Computed values

r2SCAN+rVV10 gives BeSe (beryllium selenide) (P-3m1, #164) a monolayer thickness excluding van der Waals radii of 3.04 angstrom, a relaxation strain of the exfoliated layer of 0.0 %, a stacking period per layer in the parent crystal of 6.41 angstrom and a shortest distance between atoms in adjacent layers of 3.98 angstrom.

r2SCAN+rVV10 gives Ni3PdTe8 (nickel palladium telluride) (C2/m, #12) a monolayer thickness excluding van der Waals radii of 2.77 angstrom, a stacking period per layer in the parent crystal of 5.82 angstrom and a shortest distance between atoms in adjacent layers of 3.71 angstrom.

r2SCAN+rVV10 gives Ta2PTe2 (R-3m, #166) a monolayer thickness excluding van der Waals radii of 6.26 angstrom, a relaxation strain of the exfoliated layer of 0.0 %, a stacking period per layer in the parent crystal of 9.80 angstrom and a shortest distance between atoms in adjacent layers of 4.13 angstrom.

r2SCAN+rVV10 predicts that C12H8FeN4S2 (C2/c, #15) has a monolayer thickness excluding van der Waals radii of 4.06 angstrom, a stacking period per layer in the parent crystal of 5.05 angstrom and a shortest distance between atoms in adjacent layers of 2.63 angstrom.

r2SCAN+rVV10 predicts that NbS2 (P63/mmc) has a monolayer thickness excluding van der Waals radii of 3.12 angstrom, a relaxation strain of the exfoliated layer of 0.0 %, a stacking period per layer in the parent crystal of 6.07 angstrom and a shortest distance between atoms in adjacent layers of 3.52 angstrom.

r2SCAN+rVV10 predicts that C14H14CoN2O8 (P-1, #2) has a monolayer thickness excluding van der Waals radii of 5.05 angstrom, a stacking period per layer in the parent crystal of 5.03 angstrom and a shortest distance between atoms in adjacent layers of 1.72 angstrom.

r2SCAN+rVV10 gives YPTeSe3 (P-1, #2) a monolayer thickness excluding van der Waals radii of 5.62 angstrom, a stacking period per layer in the parent crystal of 7.10 angstrom and a shortest distance between atoms in adjacent layers of 3.68 angstrom.

r2SCAN+rVV10 gives Nb2CBi2 (R-3m) a monolayer thickness excluding van der Waals radii of 7.03 angstrom, a relaxation strain of the exfoliated layer of -0.2 %, a stacking period per layer in the parent crystal of 10.85 angstrom and a shortest distance between atoms in adjacent layers of 4.29 angstrom.

r2SCAN+rVV10 gives PdS2 (palladium disulfide) (Pbca, #61) a monolayer thickness excluding van der Waals radii of 1.29 angstrom, a stacking period per layer in the parent crystal of 3.76 angstrom and a shortest distance between atoms in adjacent layers of 3.25 angstrom.

r2SCAN+rVV10 predicts that GeS (Imm2) has a monolayer thickness excluding van der Waals radii of 2.60 angstrom, a stacking period per layer in the parent crystal of 6.01 angstrom and a shortest distance between atoms in adjacent layers of 3.45 angstrom.